We ran rVV10 on MnPtTe4 (space group P2/m, monoclinic) (remark: not the ground state) and found that its cell volume V is 160.8 Å³ and its number of formula units Z is 1. When Co2RhRu (space group P3m1, trigonal) is calculated with GGA-PBEsol, the cell volume V (Z = 1) is 48.49 Å³ and the volume per atom is 12.12 Å³. We ran GGA-PBEsol on TiSiO4 (space group F-43m, cubic) and found that its cell volume V (Z = 4) is 494.5 Å³. We ran GGA-PBEsol on Ag2MgSe4 (space group I41/a, tetragonal) and found that its cell volume V (28 atoms) is 607.4 Å³ and its volume per atom is 21.69 Å³. We ran GGA-PBE on Sc2CaSi2 (space group P4mm, tetragonal) and found that its cell volume V (Z = 1) is 149.4 Å³. When Sn4Se3Te (space group Cmmm, orthorhombic) is calculated with SevenNet-l3i5 (machine-learned potential), the cell volume V is 462.8 Å³, the number of formula units Z is 2 and the volume per atom is 28.93 Å³. We ran DFT-LDA on Sc3GaAl3Ge2 (space group P-62m) and found that its cell volume V is 151.5 Å³ and its number of formula units Z is 1. When RuTi2O7 (space group Cm, monoclinic) is calculated with r²SCAN+rVV10, the cell volume V (160 atoms) is 1755 Å³. When ZrNbMo2Si2 (space group Pmn21) is calculated with HSE, the cell volume V (Z = 2) is 191.2 Å³. When HfZrBa2O6 (space group Fm-3m, cubic) is calculated with SCAN, the cell volume V is 582.8 Å³ and the number of formula units Z is 4. We ran PET-MAD-S 1.6 (machine-learned potential) on Al3Rh5 (space group Cmmm, orthorhombic) and found that its cell volume V is 216.7 Å³, its number of atoms in the cell is 16 and its volume per atom is 13.54 Å³. When α-MnAs (space group P63/mmc) is calculated with vdW-DF2, the cell volume V (4 atoms) is 73.44 Å³. We ran r²SCAN on Al4PAs2Sb (space group I-42m) and found that its cell volume V is 379.7 Å³ and its number of formula units Z is 2. We ran SevenNet-l3i5 (machine-learned potential) on Zn3HgS2Te2 (space group P3m1, trigonal) and found that its cell volume V (8 atoms) is 212.3 Å³ and its volume per atom is 26.54 Å³. We ran r²SCAN on Rh3CaB2 (space group P6/mmm, hexagonal) and found that its cell volume V is 78.06 Å³ and its number of atoms in the cell is 6. When SrCa6Cd (space group P4/mmm) is calculated with GGA-PBEsol, the cell volume V is 300.3 Å³, the number of atoms in the cell is 8 and the volume per atom is 37.53 Å³. When La2RuAlO6 (space group R-3) is calculated with GGA-PBE, the cell volume V (hexagonal axes) is 357.0 Å³ and the number of formula units Z is 3. When WTa2SiC4 (space group P3m1, trigonal) is calculated with r²SCAN, the cell volume V is 102.7 Å³ and the number of atoms in the cell is 8. When CuSiO3 (space group Pnma, orthorhombic) is calculated with r²SCAN+U, the cell volume V (20 atoms) is 206.4 Å³ and the volume per atom is 10.32 Å³. When high-pressure clinoenstatite (MgSiO3) (space group C2/c, monoclinic) is calculated with AM05, the cell volume V is 409.3 Å³ and the number of atoms in the cell is 40. When NiCu2Al3 (space group P4/mmm) is calculated with PET-OMAD-S (machine-learned potential), the cell volume V is 74.78 Å³ and the number of formula units Z is 1. When C4H6N6Se3 (space group C2/c) is calculated with rVV10, the cell volume V (76 atoms) is 948.7 Å³. We ran r²SCAN on HgZn2MgSe4 (space group Ama2, orthorhombic) and found that its cell volume V is 804.5 Å³ and its number of formula units Z is 4. We ran r²SCAN+rVV10 on B-Ta2O5 (space group C2/c, monoclinic) and found that its cell volume V (Z = 4) is 330.7 Å³.